Y6Bi3SbTe2 (space group C2/m), antimony-121 Mössbauer spectra / r2SCAN+rVV10 / isomer shift against InSb (Sb) 1.65 mm/s / quadrupole coupling (Sb) 0.65 mm/s / field gradient Vzz (Sb) -1.48 ×10²¹ V/m² / field gradient's asymmetry (Sb) 0.82